Crystal	Space group	Theory	Result
NiMnO2F2	P2/c	r2SCAN+U	46 component of the elastic stiffness tensor in Voigt notation 9.6 GPa
Ca-Al-Sn compound Ca$_5$Al$_5$Sn	No. 187	r2SCAN meta-GGA	11 component of the elastic stiffness tensor in Voigt notation 88.5 GPa; 12 component of the elastic stiffness tensor in Voigt notation 25.4 GPa; 13 component of the elastic stiffness tensor in Voigt notation 23.7 GPa; 33 component of the elastic stiffness tensor in Voigt notation 87.2 GPa; 44 component of the elastic stiffness tensor in Voigt notation 22.3 GPa
Ti-Mo-Ni compound Ti$_5$MoNi$_4$	No. 123	r2SCAN meta-GGA	11 component of the elastic stiffness tensor in Voigt notation 232 GPa; 12 component of the elastic stiffness tensor in Voigt notation 150 GPa; 13 component of the elastic stiffness tensor in Voigt notation 127 GPa; 33 component of the elastic stiffness tensor in Voigt notation 233 GPa; 44 component of the elastic stiffness tensor in Voigt notation 44.3 GPa; 66 component of the elastic stiffness tensor in Voigt notation 53.8 GPa
Rh$_4$Cu$_2$B$_3$ (rhodium copper boride)	No. 38	r2SCAN meta-GGA	44 component of the elastic stiffness tensor in Voigt notation 85.0 GPa; 55 component of the elastic stiffness tensor in Voigt notation 91.8 GPa; 66 component of the elastic stiffness tensor in Voigt notation 88.6 GPa
Ca$_3$Cu$_2$O$_5$ (calcium copper oxide)	No. 71	r2SCAN meta-GGA	11 component of the elastic stiffness tensor in Voigt notation 195 GPa; 12 component of the elastic stiffness tensor in Voigt notation 37.0 GPa; 13 component of the elastic stiffness tensor in Voigt notation 43.6 GPa; 22 component of the elastic stiffness tensor in Voigt notation 298 GPa; 23 component of the elastic stiffness tensor in Voigt notation 137 GPa; 33 component of the elastic stiffness tensor in Voigt notation 293 GPa
Li$_6$CoCl$_8$ (lithium cobalt chloride)	No. 225	r2SCAN+U	11 component of the elastic stiffness tensor in Voigt notation 53.2 GPa; 12 component of the elastic stiffness tensor in Voigt notation 19.8 GPa; 44 component of the elastic stiffness tensor in Voigt notation 23.1 GPa
Cu$_2$Ga$_2$IrNiTi$_2$	No. 115	r2SCAN meta-GGA	11 component of the elastic stiffness tensor in Voigt notation 277 GPa; 12 component of the elastic stiffness tensor in Voigt notation 91.2 GPa; 13 component of the elastic stiffness tensor in Voigt notation 171 GPa; 33 component of the elastic stiffness tensor in Voigt notation 200 GPa; 44 component of the elastic stiffness tensor in Voigt notation 92.7 GPa; 66 component of the elastic stiffness tensor in Voigt notation 15.8 GPa
B$_3$Ca$_4$DyO$_{10}$	No. 8	r2SCAN meta-GGA	46 component of the elastic stiffness tensor in Voigt notation 5.1 GPa
Mg-Ni-Ag compound Mg$_6$NiAg$_5$	No. 71	r2SCAN meta-GGA	11 component of the elastic stiffness tensor in Voigt notation 134 GPa; 12 component of the elastic stiffness tensor in Voigt notation 63.7 GPa; 13 component of the elastic stiffness tensor in Voigt notation 24.7 GPa; 22 component of the elastic stiffness tensor in Voigt notation 92.3 GPa; 23 component of the elastic stiffness tensor in Voigt notation 65.5 GPa; 33 component of the elastic stiffness tensor in Voigt notation 131 GPa
Sr$_3$GaN$_3$ (strontium gallium nitride)	No. 176	r2SCAN meta-GGA	11 component of the elastic stiffness tensor in Voigt notation 120 GPa; 12 component of the elastic stiffness tensor in Voigt notation 32.3 GPa; 13 component of the elastic stiffness tensor in Voigt notation 42.8 GPa; 33 component of the elastic stiffness tensor in Voigt notation 133 GPa; 44 component of the elastic stiffness tensor in Voigt notation 38.6 GPa
RbCu$_2$TaTe$_4$ (rubidium copper tantalum telluride)	No. 40	r2SCAN+rVV10	11 component of the elastic stiffness tensor in Voigt notation 47.5 GPa; 12 component of the elastic stiffness tensor in Voigt notation 9.6 GPa; 13 component of the elastic stiffness tensor in Voigt notation 13.3 GPa; 22 component of the elastic stiffness tensor in Voigt notation 33.2 GPa; 23 component of the elastic stiffness tensor in Voigt notation 17.6 GPa; 33 component of the elastic stiffness tensor in Voigt notation 57.6 GPa
V-Fe-Ir compound VFe$_4$Ir	No. 12	r2SCAN meta-GGA	44 component of the elastic stiffness tensor in Voigt notation 129 GPa; 55 component of the elastic stiffness tensor in Voigt notation 110 GPa; 66 component of the elastic stiffness tensor in Voigt notation 135 GPa; 15 component of the elastic stiffness tensor in Voigt notation -36.8 GPa; 25 component of the elastic stiffness tensor in Voigt notation 2.8 GPa; 35 component of the elastic stiffness tensor in Voigt notation 29.1 GPa
Ag$_4$AuO$_4$ (silver gold oxide)	No. 87	r2SCAN meta-GGA	16 component of the elastic stiffness tensor in Voigt notation 0.0 GPa
K$_2$Ni(CO$_3$)$_2$·4H$_2$O	No. 14	r2SCAN+U+rVV10	11 component of the elastic stiffness tensor in Voigt notation 36.2 GPa; 12 component of the elastic stiffness tensor in Voigt notation 28.8 GPa; 13 component of the elastic stiffness tensor in Voigt notation 28.0 GPa; 22 component of the elastic stiffness tensor in Voigt notation 62.6 GPa; 23 component of the elastic stiffness tensor in Voigt notation 36.0 GPa; 33 component of the elastic stiffness tensor in Voigt notation 61.5 GPa
Ba$_2$WN$_3$ (barium tungsten nitride)	No. 2	r2SCAN meta-GGA	44 component of the elastic stiffness tensor in Voigt notation 36.4 GPa; 55 component of the elastic stiffness tensor in Voigt notation 28.6 GPa; 66 component of the elastic stiffness tensor in Voigt notation 24.2 GPa; 14 component of the elastic stiffness tensor in Voigt notation 3.5 GPa; 15 component of the elastic stiffness tensor in Voigt notation -4.2 GPa; 16 component of the elastic stiffness tensor in Voigt notation -5.6 GPa
Co$_3$Ni$_2$O$_{16}$Te$_3$	No. 8	r2SCAN+U	46 component of the elastic stiffness tensor in Voigt notation 1.4 GPa